When YMnAlS4 in Imma is calculated with PBEsol (remark: not the ground state; doubtful: the moment doesn't fit the electron count, so bands are partly filled on this k-mesh), the electronic density of states near the Fermi level (within about 0.4 eV) is 0.174 states/eV per atom, the spin polarisation of the electronic states near the Fermi level is 60.57 % and the largest atomic spin magnetic moment is 4.244 Bohr magnetons.
When Pt3In2 in P63/mmc (uniaxial strain ε = -2% along [1-100]) is calculated with PBEsol (remark: doubtful), the electronic density of states near the Fermi level (within about 0.4 eV) is 0.215 states/eV per atom.
We ran rVV10 on C20H12N4NiS8 in P-1 (at 2 GPa) and found that its electronic density of states near the Fermi level (within about 0.4 eV) is 0.102 states/eV per atom, its spin polarisation of the electronic states near the Fermi level is -4.31 % and its largest atomic spin magnetic moment is 0.208 Bohr magnetons.
We ran HSE12s on chromium gallium carbide MAX phase and found that its electronic density of states near the Fermi level (within about 0.4 eV) is 0.335 states/eV per atom.
We ran optPBE-vdW on a neutral Cu vacancy (site 4 of 5) in LaCu10In in Pmmm (24-atom cell) and found that its electronic density of states near the Fermi level (within about 0.4 eV) is 0.418 states/eV per atom.
When Li2CaZrAs4 in P4mm is calculated with r²SCAN, the electronic density of states near the Fermi level (within about 0.4 eV) is 0.243 states/eV per atom.
When LiNi2Au9 in P-3m1 is calculated with PBEsol (remark: doubtful: the average over energy may be far from the value at the Fermi level itself, and can even change the other way), the electronic density of states near the Fermi level (within about 0.4 eV) is 0.617 states/eV per atom.
We ran LDA (VWN) on TiAl3-type Pd3In in I4/mmm and found that its electronic density of states near the Fermi level (within about 0.4 eV) is 0.590 states/eV per atom.
When Cr3Si-type Nb3Pt is calculated with r2SCAN+rVV10, the electronic density of states near the Fermi level (within about 0.4 eV) is 1.050 states/eV per atom.
When Cd2Cu4S3Se3 in P3m1 is calculated with r²SCAN, the electronic density of states near the Fermi level (within about 0.4 eV) is 0.711 states/eV per atom.
When MoW2RuCN in Imm2 is calculated with r2SCAN+SOC, the electronic density of states near the Fermi level (within about 0.4 eV) is 0.556 states/eV per atom and the Mo3RuCN–W3RuCN mixing energy (Imm2 endmembers as reference) is 7.453 meV/atom.
We ran rev-vdW-DF2 on Ta8Mo in I4/mmm and found that its electronic density of states near the Fermi level (within about 0.4 eV) is 1.192 states/eV per atom.
We ran LAK on Zr2Ru3NiSi2Ge in Amm2 and found that its electronic density of states near the Fermi level (within about 0.4 eV) is 0.543 states/eV per atom.
When Sb substituting for Se in Sc4SeTe5 in C2/m (1 in 4) is calculated with LDA, the electronic density of states near the Fermi level (within about 0.4 eV) is 0.268 states/eV per atom.
When a neutral Ti vacancy in TiPt2Al in P4/mmm (32-atom cell) is calculated with SCAN+rVV10, the electronic density of states near the Fermi level (within about 0.4 eV) is 0.670 states/eV per atom.
We ran PBEsol on Mn7Fe2O6 in C2/m and found that its electronic density of states near the Fermi level (within about 0.4 eV) is 0.659 states/eV per atom, its spin polarisation of the electronic states near the Fermi level is 29.15 % and its largest atomic spin magnetic moment is 2.961 Bohr magnetons.